AgO8P3 [C2/m, no. 12]
functional: HSE06
high-frequency relative permittivity: 2.75
index of refraction: 1.66
linear birefringence: 0.062
reflectivity below the band gap: 0.061
clamped-ion polarisability: 12.5 Å³ per formula unit

AuGaNSr2 [P4/mmm, no. 123]
functional: r2SCAN+SOC
atomic volume: 22.5 Å^3/atom

Ba3HO13SrTi6 [Cmmm, no. 65]
functional: r2SCAN
atomic volume: 12.5 Å^3/atom

InTaTi6 [R-3m, no. 166]
functional: r2SCAN
number of 3d electrons per titanium atom in filled states: 2.9
occupied Ti 3d band centre relative to EF: -1.22 eV
number of 5d electrons per tantalum atom in filled states: 4.2
occupied Ta 5d band centre relative to EF: -1.38 eV
number of 5s electrons per indium atom in filled states: 1.2
occupied In 5s band centre relative to EF: -6.29 eV

Al11SiZr4 [Pmmm, no. 47]
functional: r2SCAN
EFG tensor eigenvalue Vzz for Si: 3.82 ×10²¹ V/m²
electric field gradient asymmetry η at the silicon nucleus: 0.04

In2Te [R-3m, no. 166], at 4 GPa
functional: HISS+SOC
atomic volume: 27.6 Å^3/atom

a-Al0.38Zr0.35Si0.27O1.81
functional: r2SCAN+rVV10
remark: a learned potential made the glass
isochoric specific heat capacity from harmonic phonons at 500 K: 0.747 J/g·K
isochoric specific heat capacity from harmonic phonons at 600 K: 0.784 J/g·K

MgO9Os2Sr3 [P-3m1, no. 164]
functional: r2SCAN
valence-band separation Ev1 − Ev2 within the VBM spin channel: 0.04 eV

CCoY [Cmcm, no. 63]
functional: r2SCAN
density: 5.63 g/cc
E_hull (compound itself excluded from the hull): 284 meV/atom
atomisation energy per atom: 5.57 eV/atom
D(EF): 0.51 per eV per atom

diamond cubic Si, N interstitial defect adjacent to a C interstitial defect
functional: HSE06
pair binding energy (Fermi energy at the valence band edge, isolated defects minus complex): 2.57 eV
pair binding energy (Fermi energy at mid-gap, isolated defects minus complex): 3.40 eV
pair binding energy (Fermi energy at the conduction band edge, isolated defects minus complex): 3.27 eV
pair binding energy (neutral pair from neutral constituents, isolated defects minus complex): 3.40 eV

AuMgPdSc [F-43m, no. 216]
functional: r2SCAN
number of 3d electrons per scandium atom in filled states: 1.9
occupied Sc 3d band centre relative to EF: -2.45 eV
number of 4d electrons per palladium atom in filled states: 9.5
occupied Pd 4d band centre relative to EF: -3.18 eV
number of 5d electrons per gold atom in filled states: 9.7
occupied Au 5d band centre relative to EF: -5.31 eV

AcF6H2Rb [C2/c, no. 15]
functional: r2SCAN shifted to the HSE06 gap
refractive index n (λ → ∞): 1.48
high-frequency relative permittivity: 2.19
refractive index at 589 nm: 1.49
optical birefringence (λ → ∞): 0.041
double refraction for 589 nm light: 0.041
Abbe number: 110

Cd2O6SrTe [R-3, no. 148]
functional: DD-r2SCANH
theoretical VBM–CBM gap: 4.43 eV

Ba2MgSeO6 [Fm-3m], at 600 K
functional: r2SCAN
ω at 50% κph accumulation: 72 cm^-1
ω at 90% κph accumulation: 196 cm^-1

IrO4Ta [I41md, no. 109]
functional: r2SCAN
wavenumber ν̃ of the most intense IR line: 449 cm^-1
intensity of the strongest infrared line: 1042 km/mol
sum of IR intensities: 5611 km/mol
wavenumber of the highest-lying longitudinal polar phonon: 837 cm^-1

C8H9NO6 [Pc, no. 7]
functional: r2SCAN+rVV10
me*: 5.90 m_0